Crystal; Space group; System; Theory; Seebeck coefficient at 600 K (doping 1e+18 per cm³) [μV/K]; Seebeck coefficient at 600 K (doping 1e+19 per cm³) [μV/K]; Seebeck coefficient at 600 K (doping 1e+20 per cm³) [μV/K]; Seebeck coefficient at 600 K (doping 1e+21 per cm³) [μV/K]
AlTaO4 (aluminium tantalate); Pbcn, No. 60; holes; r2SCAN with spin–orbit coupling; 759; 561; 364; 179